yttrium zinc nitride Y4ZnN3 in No. 194
functional: HSE06
calculated energy gap: 0.00 eV

NiGa2TeO6 in No. 15, absolute temperature 300 K
functional: r²SCAN+U
a-axis lattice thermal conductivity of a single 100 nm grain: 3.9 W/mK
intragranular κ_lat along the b axis (grain size 100 nm): 3.8 W/mK
κL ∥ c (within one 100 nm grain): 6.6 W/mK

cesium gold thorium telluride CsAuThTe3 in No. 63
functional: r²SCAN+rVV10
mean energy of the filled thorium 5f states measured from the valence band edge: -1.26 eV
number of electrons in occupied 5s states per Te atom: 1.7
mean energy of the filled tellurium 5s states measured from the valence band edge: -10.82 eV
number of electrons in occupied 5p states per Te atom: 4.6
mean energy of the filled tellurium 5p states measured from the valence band edge: -2.21 eV

rubidium gold fluoride RbAuF6 in No. 148, electron transport
functional: HSE06+SOC
remark: The electrons are so heavy that they may hop rather than move in bands, which the calculation assumes
Seebeck coefficient α for a doping density of 1e+18/cm³ at 900 K: -880 uV/K
Seebeck coefficient α for a doping density of 1e+19/cm³ at 900 K: -682 uV/K
Seebeck coefficient α for a doping density of 1e+20/cm³ at 900 K: -483 uV/K
Seebeck coefficient α for a doping density of 1e+21/cm³ at 900 K: -283 uV/K

Ba6NiPd in P-31c, (10-11) surface, ending in Ba over Ba and Pd
functional: r²SCAN
WF: 2.24 eV

Be2GeSiN4 in No. 82
functional: r²SCAN
number of electrons in occupied 4s states per Ge atom: 0.9
mean energy of the filled germanium 4s states measured from the valence band edge: -9.05 eV
number of electrons in occupied 4p states per Ge atom: 1.2
mean energy of the filled germanium 4p states measured from the valence band edge: -3.92 eV
number of electrons in occupied 3p states per Si atom: 1.1
mean energy of the filled silicon 3p states measured from the valence band edge: -4.14 eV

ordered GaP0.2As0.8 in No. 44
functional: PET-MAD-S 1.6 (machine-learned potential)
Hill-averaged shear modulus GH: 41.93 GPa
Young's modulus E in the Hill approximation: 103.6 GPa
VRH Poisson's ratio: 0.235
Vickers hardness (empirical model): 6.331 GPa
longitudinal sound speed in the polycrystalline material: 4.890 km s⁻¹
vt (polycrystal): 2.878 km s⁻¹

Rb2MnNp2S6 in C2/m
functional: r²SCAN+rVV10
atomic volume: 28.3 A^3/atom

yttrium gold aluminum silicide YAu2Al4Si in No. 129
functional: r²SCAN
ρλ along the worst axis: 24.5 ×10⁻¹⁶ Ω m²

tetragonal TlInSe2, temperature: 300
functional: r²SCAN+rVV10
lattice thermal conductivity along the most conductive direction at 300 K (BTE, r2SCAN): 1.49 W/mK
r2SCAN-BTE orientationally averaged lattice thermal conductivity at 300 K in the isotopically pure limit: 0.75 W/mK
four-phonon contribution to the total scattering rate of heat-carrying phonons at 300 K (BTE, r2SCAN): 31.8 %
Λ at κ_cum/κL = 0.5 (r2SCAN phonon BTE, 300 K): 4.2 nm
lattice contribution to the thermal conductivity along a at 300 K (Boltzmann transport, r2SCAN functional): 0.38 W/mK
lattice thermal cond. κ_latt ∥ b (T = 300 K, r2SCAN, Boltzmann eq.): 0.38 W/mK

Cu2Ga2Se7Cl8 in C2/c
functional: r²SCAN+rVV10
number of electrons in occupied 3d states per Cu atom: 9.8
mean energy of the filled copper 3d states measured from the valence band edge: -1.20 eV
number of electrons in occupied 4s states per Ga atom: 0.9
mean energy of the filled gallium 4s states measured from the valence band edge: -9.33 eV
number of electrons in occupied 4p states per Ga atom: 1.5
number of electrons in occupied 4p states per Se atom: 4.0

hexagonal perovskite Ba5Ta4O15, molybdenum dopant on a tantalum site (MoTa), 2c site (0, 0, 0.31), most favorable growth conditions for this defect
functional: r²SCAN with HSE06 band edges
formation energy with the Fermi level at midgap: -1.14 eV